{"compound": "C₉H₁₃FN₆O₃", "space_group": "P-1", "method": "r²SCAN+rVV10", "E_hull [meV per atom]": 142, "crystal binding energy relative to isolated atoms [eV atom⁻¹]": 4.73, "density [g/cm^3]": 1.64}
{"compound": "strontium gold indium germanide (SrAuIn₂Ge)", "space_group": "I4mm", "system": "+0.5% [110] uniaxial strain", "method": "DFT (PBEsol)", "minimum optical phonon frequency ω_min at the Γ point (imaginary modes negative) [1/cm]": 52.21}
{"compound": "strontium mercury zinc fluoride (SrHgZn₂F₈)", "space_group": "I-4", "method": "DFT (r2SCAN)", "E_hull [meV per atom]": 27, "crystal binding energy relative to isolated atoms [eV atom⁻¹]": 3.75, "density [g/cm^3]": 5.77, "formation energy per atom including spin-orbit coupling [eV atom⁻¹]": -2.725}
{"compound": "Mg3Pd2Sn3", "space_group": "Cmcm", "method": "DFT (r2SCAN)", "average atomic basin volume of magnesium from Bader analysis [Å³]": 7.3, "average atomic basin volume of palladium from Bader analysis [Å³]": 28.4, "average atomic basin volume of tin from Bader analysis [Å³]": 30.4}